A F_O center in tetragonal YNbO4 (I4_1/a, #88) was studied in hybrid DFT (HSE06), where its E(+/0) - E_VBM equals 3.98 eV and its E_CBM - E(+/0) equals 1.48 eV.

Li on Sr's site in Sr2Zr3O8 (C2/m) was studied in r2SCAN with HSE06 band edges (remark: further charges may be stable), where its E(0/-) - E_VBM equals 1.19 eV and its E_CBM - E(0/-) equals 4.31 eV.

Within hybrid DFT (HSE06), a Sr_Si center in 3C-SiC (F-43m, #216) is found to have an E(-/2-) - E_VBM of 2.09 eV and an E_CBM - E(-/2-) of 0.14 eV.

An O_N center in Ba2ZnN2 (I4/mmm, #139) was studied in hybrid DFT (HSE06) (remark: further charges may be stable), where its E(+/0) - E_VBM equals 1.26 eV and its E_CBM - E(+/0) equals 0.01 eV.

A V_N center in Sr3Co(CN)3 (P6_3/m, #176) was studied in hybrid DFT (HSE06), where its E(+/0) - E_VBM equals 0.68 eV, its E_CBM - E(+/0) equals 1.01 eV, its E(0/-) - E_VBM equals 1.41 eV, its E_CBM - E(0/-) equals 0.28 eV, its E(-/2-) - E_VBM equals 1.53 eV and its E_CBM - E(-/2-) equals 0.15 eV.

A S_N center in beta-Ge3N4 (Wyckoff site 6h, x = 0.33, y = 0.3, z = 0.25) was studied in r2SCAN with HSE06 band edges (remark: further charges may be stable), where its E(+/0) - E_VBM equals 3.32 eV.

Within r2SCAN with HSE06 band edges, a Vac_Ta center in Ta9VO25 (I-4, #82) (8g (0.12, 0.68, 1.0)) (remark: further charges may be stable) is found to have an E(2+/-) - E_VBM of 1.34 eV, an E_CBM - E(2+/-) of 2.70 eV, an E(-/5-) - E_VBM of 2.30 eV and an E_CBM - E(-/5-) of 1.75 eV.

A Co_Hg center in Hg2(AsO4)F (C2/c, #15) was studied in DD-RSH-CAM, where its E(+/0) - E_VBM equals 2.03 eV and its E_CBM - E(+/0) equals 1.72 eV.